orthorhombic Lu2CaO4 in No. 62
functional: r2SCAN+U ΔSCF, scaled to measurement
predicted lowest Ce³⁺ 4f → 5d excitation energy: 2.87 eV

La2Al4O9 in Pbam, electrons
functional: HSE06 with spin–orbit coupling
Seebeck coefficient at 300 K and a carrier concentration of 1e+18 cm⁻³: -474 μV/K
Seebeck coefficient at 300 K and a carrier concentration of 1e+19 cm⁻³: -280 μV/K
Seebeck coefficient at 300 K and a carrier concentration of 1e+20 cm⁻³: -131 μV/K
Seebeck coefficient at 300 K and a carrier concentration of 1e+21 cm⁻³: -74 μV/K